DFT results

## cubic K3AgCl4 [#221]
PET-OMAD-S (machine-learned potential) results
formation energy from the elements: -1.53 eV atom⁻¹

## LaZnSbO [P4/nmm]
HSE06 results
calculated VBM–CBM gap: 0.58 eV

## hexagonal NbGa2 [#191]
r2SCAN results
volumetric mass density: 8.079 g/cc
average nearest-neighbour interatomic distance: 2.641 angstrom
lattice parameter a: 4.460 angstrom
lattice constant c: 2.772 angstrom
average of the 3 shortest interatomic distances from the Ga site: 2.575 angstrom

## cubic ThGeO4 [#215]
r2SCAN results
volumetric mass density: 6.58 g/cc
formation energy with respect to competing phases: 314 meV/atom
crystal binding energy relative to isolated atoms: 6.23 eV atom⁻¹
expt.: ThGeO4 (scheelite (α), I41/a): density = 7.98 g/cm³ (directly measured density)

## tetragonal BeSiN2 [#115]
HSE06 results
calculated minimum direct band gap: 4.92 eV
volumetric mass density: 3.29 g/cc
expt.: BeSiN2 (wurtzite, P63mc): density = 3.24 g/cm³ (X-ray density)

## Lu3CuC4 [Immm]
r2SCAN results
volumetric mass density: 10.25 g/cc
formation energy with respect to competing phases: 107 meV/atom
crystal binding energy relative to isolated atoms: 6.26 eV atom⁻¹
density of states at the Fermi level: 0.33 per eV per atom

## Si2GeSn [Fmm2], -1% uniaxial strain along [010]
r2SCAN results
volume: 25.3 Å³ per atom

## ZrSSe [C2/m], sheet, 1 layer
rev-vdW-DF2 results
cleaving energy: 0.31 J m-2

## monoclinic Be2Sb2O5 [#15]
r2SCAN results
calculated VBM–CBM gap: 2.39 eV

## tetragonal MnPtO4 [#109]
r²SCAN+U results
magnetization M: 0.00 μ_B/atom

## Pd3Sb [Pmmn]
r2SCAN results
volume: 16.2 Å³ per atom

## As4Te3 [R-3m]
r²SCAN+rVV10 results
volumetric mass density: 5.98 g/cc
formation energy with respect to competing phases: 66 meV/atom
crystal binding energy relative to isolated atoms: 2.76 eV atom⁻¹
density of states at the Fermi level: 0.07 per eV per atom